Calculated properties

crystal, space group, theory, remark, result
tetragonal MnIr(112)/fcc gold(111), -, r2SCAN+rVV10, -, work of separation 3.12 J/m²; shortest distance across 2.65 Å; contact potential -0.847 eV
rhombohedral Sc4Rh2CuIn, R-3m, r²SCAN, -, resistivity times mean free path along worst axis 14.5 ×10⁻¹⁶ Ω m²
monoclinic niobium pentoxide (100)/orthorhombic magnesium dititanate (001) heterojunction, -, r2SCAN+rVV10 with HSE06 band edges, -, valence offset (film less substrate) -0.240 eV; conduction offset (film less substrate) -0.583 eV
cubic NaCaP, F-43m, HSE, -, formation energy -0.89 eV/atom
monoclinic AlAs3O9, Cc, r²SCAN, signs depend on the cell's orientation, second-harmonic coefficient (d32) -1.43 pm/V; second-harmonic coefficient (d11) -1.32 pm/V; second-harmonic coefficient (d33) 0.62 pm/V; second-harmonic coefficient (d31) 0.59 pm/V; second-harmonic coefficient (d13) 0.54 pm/V; second-harmonic coefficient (d12) 0.04 pm/V
monoclinic MnGe2, C2/m, r²SCAN, -, mean Bader basin volume (Mn) 12.0 Å³; mean Bader basin volume (Ge) 18.4 Å³
monoclinic Pr2NiZrO6, P21/c, r2SCAN+U, -, elastic constant (C11) 266 GPa; elastic constant (C12) 132 GPa; elastic constant (C13) 115 GPa; elastic constant (C22) 240 GPa; elastic constant (C23) 121 GPa; elastic constant (C33) 244 GPa
monoclinic MnPdBr6, C2/m, r2SCAN+U+rVV10, -, electron mass within layers 0.62 m_e; electron density of states mass 1.5 m_e; effective density of conduction states at 300 K 4.5e+19 per cm³; distance to the next conduction band of its spin 0.27 eV; hole mass 2.1 m_e; hole mass within layers 1.4 m_e
(110) CsCl-type MnRh surface, -, r²SCAN, -, surface energy 1.95 J/m2
rhombohedral gallium oxide (01-12)/monoclinic AlGa3N4(010) [wurtzite (11-20)] heterojunction, -, r2SCAN+rVV10 with HSE06 band edges, -, valence offset (film less substrate) -1.28 eV; conduction offset (film less substrate) -0.38 eV
triclinic C19H17NaO19Zn3, P1, HSE, -, calculated band gap 4.73 eV
monoclinic Li2SnSe3, Cc, r2SCAN+rVV10, -, lattice thermal conductivity in its best direction at 300 K by the Boltzmann equation in r2SCAN 3.72 W/(m K)